Calculated properties

We ran vdW-DF3-opt1 on ScInWO6 (scandium indium tungsten oxide) in P-31c and found that its unit cell volume (Z = 2) is 214.2 Å³.
We ran r2SCAN meta-GGA on PbAl2S4 (lead aluminum sulfide) in I422 and found that its unit cell volume is 325.9 Å³ and its number of atoms in the cell is 14.
We ran r2SCAN meta-GGA on SiCO2Cl in C2/m and found that its unit cell volume is 406.8 Å³ and its number of formula units Z is 4.
When AgCuS3 in C2/c is calculated with r2SCAN meta-GGA, the unit cell volume (Z = 8) is 783.6 Å³ and the volume per atom is 19.59 Å³.
When Na2HgGeS4 in Pmn21 is calculated with r2SCAN meta-GGA, the unit cell volume is 406.6 Å³ and the number of formula units Z is 2.
When the Ni-Be-Zn compound Ni2BeZn in P4/mmm is calculated with r2SCAN meta-GGA, the unit cell volume (4 atoms) is 40.48 Å³.
We ran Stillinger-Weber (force field) on HgCdSeTe in Fmm2 and found that its unit cell volume is 1970 Å³, its number of atoms in the cell is 64 and its volume per atom is 30.78 Å³.
When MgGa2As2 in R-3m is calculated with PET-MAD-S 1.6 (machine-learned potential), the unit cell volume (hexagonal axes, Z = 3) is 317.9 Å³.
We ran r2SCAN+rVV10 on TlAgHg2S4 in I-4 and found that its unit cell volume (Z = 2) is 406.9 Å³.
When CuMnO(SO4) in C2/c is calculated with r2SCAN meta-GGA, the unit cell volume is 367.4 Å³ and the number of atoms in the cell is 32.
When V3B2 (vanadium boride) in P4/mbm is calculated with DFT (PBEsol), the unit cell volume (10 atoms) is 96.32 Å³.
We ran r2SCAN meta-GGA on CuAl2-type FeSn2 and found that its unit cell volume is 230.6 Å³ and its number of formula units Z is 4.